Computed values

r2SCAN predicts that Ta2PdSe [C2/m] has a magnetic moment per formula unit of 0.00 μB. PBEsol gives CsDyS2 [#194] (remark: other calculations of this phase find no net moment) a magnetic moment per formula unit of 5.0 μB. HISS predicts that NpAsS [#129] (remark: doubtful: the k-mesh, or the interpolation on it, may be too coarse; another spin order may be lower) has a magnetic moment per formula unit of 3.75 μB. r²SCAN+rVV10 gives AgPN2 [I-42d] a magnetic moment per formula unit of 0.00 μB. r²SCAN+rVV10 predicts that antifluorite dicalcium silicide has a magnetic moment per formula unit of 0.00 μB. r²SCAN+U predicts that inverse trirutile V2WO6 has a magnetic moment per formula unit of 0.00 μB. r2SCAN predicts that Tl2O [P-3m1] has a magnetic moment per formula unit of 0.00 μB. r²SCAN+rVV10 predicts that Mg5O3(TeO3)2 [#1] has a magnetic moment per formula unit of 0.00 μB. r²SCANh predicts that NaIBr2 [#166] has a magnetic moment per formula unit of 0.00 μB. r2SCAN gives Mo3N2 [#166] a magnetic moment per formula unit of 0.00 μB. r²SCAN+rVV10 gives KAuS2 [#127] a magnetic moment per formula unit of 0.00 μB. r2SCAN gives SnGeTeS [#160] a magnetic moment per formula unit of 0.00 μB. r²SCAN+rVV10 predicts that MgPtI6 [#162] has a magnetic moment per formula unit of 0.00 μB. r²SCAN+rVV10 gives elpasolite Rb2NaYF6 a magnetic moment per formula unit of 0.00 μB. r2SCAN gives BaReO3 [#201] a magnetic moment per formula unit of 0.00 μB. r²SCAN+rVV10 gives shandite-type Rh3Pb2S2 a magnetic moment per formula unit of 0.00 μB.